formula; space group; functional; result
ZrCo₄In intermetallic; F4̄3m, cubic; r2SCAN; "Zr magnetic moment -0.36 μB; Co magnetic moment 1.86 μB"
BiGeLa₄N; Cmcm, orthorhombic; r2SCAN+rVV10; "5d-projected electron count per La site in the occupied bands 1.9; normalized first moment of the occupied La 5d projected density of states about E_F -2.17 eV; 4f-projected electron count per La site in the occupied bands 0.2; normalized first moment of the occupied La 4f projected density of states about E_F -2.03 eV; 4s-projected electron count per Ge site in the occupied bands 1.4; normalized first moment of the occupied Ge 4s projected density of states about E_F -7.77 eV"
BaPt₄Al₆ intermetallic; P6̄m2, hexagonal; r2SCAN; "NN Pt–Al separation 2.55 angstrom; NN Ba–Al separation 3.32 angstrom"
CdHg₂O₆S; P1̄, triclinic; r2SCAN; "second-order elastic constant C45 1.4 GPa; second-order elastic constant C46 -2.7 GPa; second-order elastic constant C56 -2.6 GPa"
Mg2NbBO6; Pnma; r2SCAN; "NN B–O separation 1.44 angstrom; NN Nb–O separation 1.82 angstrom; NN Mg–O separation 2.02 angstrom"
Al₂GaIr₂NiZr₃; Amm2, orthorhombic; r2SCAN; "reflectance trough wavelength 580 nm; reflectivity at the dip wavelength 52 %"
GaO₃Si; P1, triclinic; r2SCAN; volume per atom 14.9 Å^3/atom
Li2ZnGeS2Se2; C2; r2SCAN; ⟨d⟩ from the Zn site to its 4 NNs 2.420 angstrom